USbTe in P4/nmm by MACE-MPA-0 (machine-learned potential) → formation energy from the elements -0.56 eV per atom